SevenNet-0 (machine-learned potential) predicts that tetragonal Al<sub>4</sub>Ru<sub>3</sub>Fe (space group P4/mmm, tetragonal) (in the unit cell of FeNi<sub>3</sub>Al<sub>4</sub>) has a lowest optical phonon frequency at Γ (imaginary shown as negative) of 92.77 cm-1.

HSE06 gives monoclinic HfTl<sub>2</sub>Te<sub>3</sub> (space group P2<sub>1</sub>/m, monoclinic) a calculated E<sub>g</sub> of 0.6 eV.

PET-MAD-S 1.6 (machine-learned potential) gives tetragonal ordered Zr<sub>0.25</sub>Ti<sub>0.75</sub>Ag (space group P4mm, tetragonal) an elastic constant C<sub>44</sub> of 81.48 GPa, a ν<sub>H</sub> of 0.326, an aggregate compressional wave velocity V<sub>P</sub> of 4.825 km s⁻¹, a v<sub>t</sub> (polycrystal) of 2.450 km s⁻¹ and a Θ<sub>D</sub> (elastic) of 313.2 K.

r2SCAN+rVV10 gives melt-quenched amorphous Y<sub>0.59</sub>Si<sub>0.41</sub>O<sub>1.71</sub> (remark: a learned potential made the glass) a phonon heat capacity C<sub>v</sub>(500 K) in the harmonic approximation of 0.632 J/(g K) and a phonon heat capacity C<sub>v</sub>(600 K) in the harmonic approximation of 0.659 J/(g K).

r2SCAN gives tetragonal In<sub>2</sub>Ru<sub>3</sub>La<sub>12</sub> (space group I4/mmm, tetragonal) a Re(ε) at 633 nm of -6.4 and an ε<sub>2</sub> at 633 nm of 24.

r2SCAN+rVV10 gives Ca3SiBr2 (space group C2/m) a bulk modulus B of 29 GPa.

r2SCAN gives tetragonal SnAgPd<sub>6</sub> (space group P4/mmm, tetragonal) a Fermi-level density of states of 0.73 per eV per atom.

SevenNet-l3i5 (machine-learned potential) gives NbTi3Si4 (space group Pm) an atomic volume of 15 A^3/atom.

r2SCAN+rVV10 gives monoclinic Ga<sub>31</sub>FeSb<sub>24</sub>As<sub>8</sub> (space group Cm, monoclinic) an elastic shear modulus of 36 GPa and an elastic modulus (E) of 90 GPa.

r2SCAN+U gives rhombohedral FeCo<sub>2</sub>GeO<sub>6</sub> (space group R3, rhombohedral) a magnetization M of 0.0 μB/atom.

r2SCAN+rVV10 predicts that Y on the Bi site in rhombohedral GeBi<sub>2</sub>Te<sub>4</sub> (space group R-3m, rhombohedral) (dopant: Y, 25%) has a unit-cell parameter a of 4.328 Å, a doped-site bond distance d<sub>avg</sub>, averaged over the 6 nearest neighbours of 3.087 Å and a change in cell volume per atom of -0.469 %.

vdW-DF-cx predicts that HfSiTe (space group P4/nmm) has a formation enthalpy of -0.8 eV per atom.